DFT results

At the r²SCAN level, ordered Cd₀.₂₅Zn₀.₇₅Se₀.₇₅Te₀.₂₅ (No. 8) shows a unit cell volume (16 atoms) of 410.2 Å³ and a volume per atom of 25.64 Å³.